tetragonal Ag3Zn12Al (P4/mmm); r2SCAN meta-GGA; bandwidth of hyperbolic dispersion 0.00 eV; mean interband ε″ (800–2500 nm) 63
orthorhombic Zr2IrZn (Amm2); r2SCAN meta-GGA; bandwidth of hyperbolic dispersion 0.00 eV; mean interband ε″ (800–2500 nm) 51